First-principles data

Formula & Symmetry & Case & Functional & Remark & Result & observed \\
\hline
orthorhombic NpSr$_{2}$Se$_{4}$ & #55 & - & r2SCAN+rVV10 & - & electron band mass 10.00 mₑ & - \\
Sr4Zn & I4/mmm & - & PET-OMAD-S (machine-learned potential) & - & cell volume per atom 41.8 Å³ per atom & - \\
orthorhombic HfScCuS$_{4}$ & #74 & $\mathrm{Hf_{Sc}}$ center, Δμ at the growth limit of lowest defect ΔH$_{f}$ & r2SCAN with HSE06 band edges & further charges may be stable; Its formation energy is below zero at every Fermi level, so either the crystal takes up this defect in bulk, or a competing phase that would limit it isn't listed & defect formation energy ΔH$_{D}$,q (q = +1, E$_{F}$ = E$_{V}$) -1.10 eV; defect formation energy ΔH$_{D}$,q (q = 0, E$_{F}$ = E$_{V}$) -0.21 eV & - \\
Ru2CuAl6 & P-3m1 & - & PET-OMAD-S (machine-learned potential) & - & elastic tensor component C$_{44}$ 39.38 GPa; ν$_{H}$ 0.325; v$_{L}$ (polycrystal) 5.823 km s⁻¹; polycrystalline transverse sound velocity 2.967 km s⁻¹; Debye temperature derived from elastic moduli 391.5 K & - \\
C12H8AgN2O4 & P21/c, #14 & - & r2SCAN+rVV10 & - & Bader volume averaged over Ag sites 16.8 Å3; Bader volume averaged over C sites 9.3 Å3; Bader volume averaged over O sites 16.6 Å3; Bader volume averaged over N sites 13.0 Å3; Bader volume averaged over H sites 5.6 Å3 & - \\
orthorhombic Pd$_{2}$Zr & #70 & - & r2SCAN+rVV10 & - & density of states within about 0.2 eV of the Fermi energy 0.321 states/eV per atom & - \\
orthorhombic PtMo$_{3}$Ti$_{4}$ & #47 & - & r2SCAN meta-GGA & - & absorptive part of the interband relative permittivity at 3 eV 18; absorptive part of the interband relative permittivity at 5 eV 11 & - \\
tetragonal Pb$_{2}$Pd & #140 & - & HSE06 hybrid DFT & doubtful: it includes the strain energy of another functional's geometry & E$_{form}$ -0.31 eV per atom & - \\
monoclinic Mg$_{6}$O$_{5}$Se & #12 & - & r2SCAN meta-GGA & - & E$_{form}$ -2.52 eV per atom & - \\
hexagonal AlHf$_{4}$C$_{3}$ & #194 & +0.5% biaxial strain parallel to (11$\bar{2}$0) & r2SCAN meta-GGA & - & density of states within about 0.4 eV of the Fermi energy 0.210 states/eV per atom; E(ε) − E(0) 0.913 meV/atom; ⟨σ$_{∥}$⟩ (tension positive) 2.008 GPa & - \\
trigonal V$_{8}$TaHf$_{3}$ & #156 & - & r2SCAN meta-GGA & - & Bader volume averaged over Hf sites 15.9 Å3; Bader volume averaged over Ta sites 20.1 Å3; Bader volume averaged over V sites 15.5 Å3 & - \\
amorphous Ti$_{0.5}$Y$_{0.5}$O$_{1.27}$N$_{0.32}$ in contact with 4H-SiC & - & - & r2SCAN meta-GGA & a learned potential made the glass & density of the insulating layer 4.466 g/cm³; ε$_{∞}$ of the gate dielectric 4.835 & - \\
monoclinic TiMnSm$_{2}$O$_{6}$ & #14 & temperature: 600 K & r2SCAN+U & - & median heat-carrier MFP 20 nm; median group speed of heat-conducting phonon modes 3.0 km s⁻¹; median lifetime of the phonons responsible for heat conduction 5.5 ps & - \\
cubic Zn$_{23}$Sc$_{6}$Si & #225 & - & r2SCAN meta-GGA & - & C$_{11}$ 131 GPa; C$_{12}$ 75.9 GPa; C$_{44}$ 69.6 GPa & - \\
monoclinic TiNiSiO$_{5}$ & #12 & - & r2SCAN+U & - & calculated minimum direct energy gap 3.29 eV & - \\
triclinic Ge$_{2}$Bi$_{3}$SbTe$_{8}$ & #1 & - & HSE06 hybrid DFT & - & calculated largest energy gap near the Fermi level 0.938 eV; calculated energy separation between the highest filled and lowest empty states 0.938 eV & - \\
L12 AgCu$_{3}$ & - & - & revTPSS & - & magnetic moment per atom 0.00 Bohr magnetons per atom & - \\
monoclinic Rh$_{2}$Ca$_{2}$Sb & #15 & - & r2SCAN meta-GGA & - & real part of the dielectric function at 633 nm -0.85; Im(ε) at 633 nm 15 & - \\
Y2Ru3Ge5 & Ibam & - & r2SCAN meta-GGA & - & average interband contribution to Im(ε) in the 800–2500 nm range 25 & - \\
tetragonal Co$_{4}$Fe$_{5}$ & #139 & (110) surface & r2SCAN meta-GGA & - & surface energy per unit area 2.60 J/m² & - \\
BeMg2CdTe4 & P-42m & - & TASK & - & calculated energy band gap 3.02 eV & - \\
Ti2VNi & P4/mmm & - & PET-OMat-S (machine-learned potential) & - & wavenumber of the lowest-lying optical phonon at the Brillouin zone centre (negative if imaginary) 158.0 1/cm & - \\
beta-FeSi$_{2}$ & - & +3% biaxial strain parallel to (100) & PBEsol0 & - & calculated smallest direct gap 2.443 eV; E(ε) − E(0) 33.02 meV/atom; ⟨σ$_{∥}$⟩ (tension positive) 14.13 GPa & unstrained FeSi2 (β, Cmce): smallest direct gap = 0.87 eV (298 K, optical measurements) \\
hexagonal PtCo$_{7}$ & #187 & - & r2SCAN meta-GGA & - & density 11.11 g/cm³; E$_{coh}$ per atom 4.83 eV per atom; electronic DOS g(E$_{F}$) 0.76 per eV per atom & - \\